Computed values

We ran PBEsol+DMFT at 600 K with a fixed double counting, paramagnetic on Ti3Mn5Al in P6_3/mcm (double counting: fixed, bands: pbesol, kelvin: 600) and found that its paramagnet's gap by DMFT is 0.0 eV, its mass enhancement by DMFT is 1.40, its electronic heat capacity coefficient γ by DMFT, per formula unit is 34.8 mJ/(mol K²), its paramagnet's largest lasting local moment along one axis by DMFT is 0.53 μB and its largest instantaneous local moment along one axis by DMFT is 2.08 μB.
When Hf2V in P-3m1 is calculated with PBEsol+DMFT at 600 K with a fixed double counting, paramagnetic, the paramagnet's gap by DMFT is 0.0 eV, the largest instantaneous local moment along one axis by DMFT is 2.43 μB and the paramagnet's largest lasting local moment along one axis by DMFT is 1.71 μB.
When Zr6Ti12O in R-3m is calculated with r2SCAN+DMFT at 600 K with a fixed double counting, paramagnetic, the paramagnet's gap by DMFT is 0.0 eV, the mass enhancement by DMFT is 1.13, the electronic heat capacity coefficient γ by DMFT, per formula unit is 42.2 mJ/(mol K²), the instantaneous local moment by DMFT is 1.63 μB and the lasting local moment by DMFT is 0.14 μB.
We ran PBEsol+DMFT at 600 K with a fixed double counting, paramagnetic on ZrNiP2 in P4/nmm and found that its paramagnet's gap by DMFT is 0.0 eV, its mass enhancement by DMFT is 1.11, its electronic heat capacity coefficient γ by DMFT, per formula unit is 2.5 mJ/(mol K²), its largest instantaneous local moment along one axis by DMFT is 0.96 μB and its paramagnet's largest lasting local moment along one axis by DMFT is 0.05 μB.